Simulation summary

With DFT-HSE06, we obtain for Cd2HfNa3O6 (C2/m, No. 12) a computed bandgap of 0.22 eV.
Calculations on F6NO6PZr2 (I4_1md, No. 109) with DFT-HSE06 yield a computed bandgap of 4.14 eV.
With DFT-r2SCAN, we obtain for IrMgNiTa (F-43m, No. 216) a computed bandgap of 0.08 eV.
With DFT-r2SCAN, we obtain for Cl4F2Rb2V(110) (C2/m, No. 12) (slab thickness = 11.2 Å) a computed bandgap of 1.12 eV.
Calculations on HfNTa (Cmmm, No. 65) (using the HfZrN cell parameters) with HISS yield a computed bandgap of 0.00 eV.
With DFT-PBEsol, we obtain for HfPtRuSb2Ti (Cc, No. 9) (under uniaxial strain of +0.8% in the [010] direction) a computed bandgap of 0.92 eV.
Calculations on MgZr2Zn2 (Cmmm) with DFT-r2SCAN yield a computed bandgap of 0.00 eV.
With DFT-HSE06, we obtain for MnHfO4 (P2/c) a computed bandgap of 3.17 eV.
With DFT-HSE06, we obtain for Ag2GaBO4 (I-4) a computed bandgap of 2.07 eV.
Calculations on ThGeS (I4/mmm) with DFT-HSE06 yield a computed bandgap of 0.00 eV.
With DFT-r2SCAN, we obtain for GaInTe (I4_1md, No. 109) a computed bandgap of 0.00 eV.
With DFT-r2SCAN, we obtain for ordered Sn0.75Si0.75Ge0.5C (Pmm2, No. 25) a computed bandgap of 0.00 eV.